Simulation summary

At the DFT-r2SCAN level, TmMg5Tl3 [Amm2, orthorhombic] shows a density ρ of 7.02 g/cm³ and an electronic DOS g(EF) of 0.414 per eV per atom. According to DFT-r2SCAN, Ba2AuO3 [C2/m, monoclinic] has a density ρ of 7.67 g/cm³, a signed distance to the hull of all other phases (positive above) of 24 meV atom⁻¹ and a cohesive energy Ec of 4.74 eV atom⁻¹. According to r²SCAN+rVV10, SnWO3 [P-1] has a density ρ of 7.70 g/cm³, a signed distance to the hull of all other phases (positive above) of 118 meV atom⁻¹, a cohesive energy Ec of 5.87 eV atom⁻¹ and an electronic DOS g(EF) of 0.07 per eV per atom. At the DFT-r2SCAN level, Pt2SnSi [P21/c] shows a density ρ of 12.76 g/cm³, a signed distance to the hull of all other phases (positive above) of 38 meV atom⁻¹, a cohesive energy Ec of 5.43 eV atom⁻¹ and an electronic DOS g(EF) of 0.30 per eV per atom. According to DFT-PBE, Y2Pt2Bi [P4/mbm, tetragonal] has a density ρ of 11.16 g/cm³, a signed distance to the hull of all other phases (positive above) of 50 meV atom⁻¹, a cohesive energy Ec of 5.48 eV atom⁻¹ and an electronic DOS g(EF) of 0.46 per eV per atom. At the DFT-r2SCAN level, GaF2 [Cmc21, orthorhombic] shows a density ρ of 4.35 g/cm³, a signed distance to the hull of all other phases (positive above) of 146 meV atom⁻¹ and a cohesive energy Ec of 3.97 eV atom⁻¹. According to DFT-r2SCAN, Ag2TeI6 [P-31m, trigonal] has a density ρ of 5.63 g/cm³ and a cohesive energy Ec of 1.90 eV atom⁻¹. At the DFT-PBE level, LiSb(BF4)F3 [Pmn21, orthorhombic] shows a density ρ of 2.74 g/cm³, a signed distance to the hull of all other phases (positive above) of 35 meV atom⁻¹ and a cohesive energy Ec of 4.55 eV atom⁻¹. According to r²SCAN+rVV10, CsBaSb [P-6m2, hexagonal] has a density ρ of 4.00 g/cm³, a cohesive energy Ec of 2.65 eV atom⁻¹ and an electronic DOS g(EF) of 0.035 per eV per atom. At the DFT-r2SCAN level, La3Y2Sb3As [P63/mcm] shows a density ρ of 6.44 g/cm³, a signed distance to the hull of all other phases (positive above) of 94 meV atom⁻¹, a cohesive energy Ec of 4.73 eV atom⁻¹ and an electronic DOS g(EF) of 0.37 per eV per atom. According to r²SCAN+rVV10, Rb2Ni3O4 [Fddd] has a density ρ of 5.02 g/cm³, a signed distance to the hull of all other phases (positive above) of 22 meV atom⁻¹ and a cohesive energy Ec of 4.36 eV atom⁻¹. According to DFT-r2SCAN, TiRhSi [Pnma] has a density ρ of 6.91 g/cm³, a cohesive energy Ec of 5.96 eV atom⁻¹ and an electronic DOS g(EF) of 0.83 per eV per atom. According to DFT-r2SCAN, Ba2Ag2W3O12 [P1, triclinic] has a density ρ of 6.00 g/cm³ and a cohesive energy Ec of 5.82 eV atom⁻¹. According to DFT-PBE, CeCo11Os [Imm2, orthorhombic] has a density ρ of 9.96 g/cm³, a signed distance to the hull of all other phases (positive above) of 49 meV atom⁻¹, a cohesive energy Ec of 5.24 eV atom⁻¹ and an electronic DOS g(EF) of 1.45 per eV per atom. At the r²SCAN+rVV10 level, KPdS2 [P2/m] shows a density ρ of 4.02 g/cm³, a signed distance to the hull of all other phases (positive above) of 16 meV atom⁻¹ and a cohesive energy Ec of 3.69 eV atom⁻¹. At the DFT-r2SCAN level, Nb2CH [P3m1] shows a density ρ of 7.40 g/cm³, a cohesive energy Ec of 6.27 eV atom⁻¹ and an electronic DOS g(EF) of 0.28 per eV per atom.